Computed values

## MgTiPd6 [P4/mmm]
r²SCAN results
bulk modulus K: 164 GPa

## RhPt6Al [P4/mmm]
r²SCAN results
net magnetic moment μ: 0.29 μB per atom

## La2WMoN6 [R3]
r²SCAN results
density ρ: 8.11 g/cm^3
energy relative to competing phases: 9 meV/atom

## amorphous Al30Si30Mg26P14 oxide
r2SCAN+rVV10 results
remark: a learned potential made the glass; this method failed its lab check; its conductivities tend to be low
thermal conductivity at 600 K from Allen-Feldman theory: 1.19 W/(m K)

## MnWO4 [P2/c]
r2SCAN + SOC results
magnetocrystalline anisotropy K: 0.084 MJ/m³
anisotropy energy E_ani: 0.037 meV per magnetic atom

## SrInN [P4/nmm]
rMS-RPBEl results
calculated energy gap: 0.00 eV

## Sc2NiSb [Amm2]
PBEsol results
near-Fermi-level density of states (DOS, window half-width ≈ 0.2 eV): 0.645 states/eV per atom
avg. Fermi velocity vF: 2.794 10⁵ m/s
shear modulus (VRH average): 50.11 GPa
Hill-averaged Young's modulus: 128.2 GPa
ν_VRH: 0.279
polycrystalline P-wave velocity: 5.329 km s⁻¹

## Cs2RhU3O12 [R-3m]
r²SCAN results
energy offset ΔE to the next same-spin valence band: 0.00 eV

## scheelite-type praseodymium arsenate, electrons
r2SCAN + SOC results
highest power factor normalised by the relaxation time at room temperature: 26 ×10¹⁰ W/(m K² s)
highest power factor normalised by the relaxation time at 600 K: 56 ×10¹⁰ W/(m K² s)
highest power factor normalised by the relaxation time at 900 K: 73 ×10¹⁰ W/(m K² s)

## Fe2PdPt [Cmmm]
r2SCAN + SOC results
magnetocrystalline anisotropy K: 3.16 MJ/m³
anisotropy energy E_ani: 0.54 meV per magnetic atom
μ₀H_a: 5.3 T
dimensionless magnetic hardness (κ): 1.33
upper bound on (BH)_max: 446 kJ/m³
spin-only saturation magnetization μ₀M_s: 1.50 T

## Pd4AuIn3 [P4/mmm], neutral In_{Pd} (site 2 of 2), 32-site supercell
r²SCAN results
mean outward displacement of first-shell atoms from the defect site: 0.116 Å
largest host-atom relaxation distance: 0.309 Å

## CaCo2B2 [I4/mmm]
r²SCAN results
remark: metallic, and in good metals electrons carry most of the heat
Pugh ratio (K/G): 1.32
longitudinal wave speed cL: 6.83 km s⁻¹
transverse sound velocity: 4.19 km s⁻¹
vm: 4.63 km s⁻¹
T_Debye: 596 K
minimum phonon thermal conductivity: 1.6 W/(m K)

## Hf6O [P-31m]
r²SCAN results
imaginary part of the interband dielectric function at 3 eV: 17
imaginary part of the interband dielectric function at 5 eV: 6.7

## YRhTeO6 [P-31c], holes
r2SCAN + SOC results
remark: The holes are so heavy that they may hop rather than move in bands, which the calculation assumes
highest power factor normalised by the relaxation time at room temperature: 14 ×10¹⁰ W/(m K² s)
highest power factor normalised by the relaxation time at 600 K: 14 ×10¹⁰ W/(m K² s)
highest power factor normalised by the relaxation time at 900 K: 14 ×10¹⁰ W/(m K² s)

## Sr4Mg3F14 [P-62m]
r²SCAN results
electron Fröhlich coupling constant: 4.71
binding energy of the electron polaron: 227 meV
polaron mass for electrons: 1.8 m0
average longitudinal optical (LO) phonon energy: 45 meV

## TaMo6 [Fmmm]
HISS results
near-Fermi-level density of states (DOS, window half-width ≈ 0.2 eV): 0.379 states/eV per atom